PBE+U gives VCuKO3 [C2/c] (remark: another spin order may be lower) a net magnetic moment per formula unit of 1.00 μB.